Computed values

According to GGA-PBEsol, Sc₅Nb₂O₁₂ (C2/m) (-0.5% equibiaxial strain in (100)) has a lowest optical phonon frequency at Γ (imaginary shown as negative) of 92.85 cm-1.